Calculated properties

formula	symmetry	functional	colour CIELAB (L*)	colour CIELAB (a*)	colour CIELAB (b*)	colour CIELAB (C*)
La5In3O	I4/mcm	r²SCAN	77	-4	8	9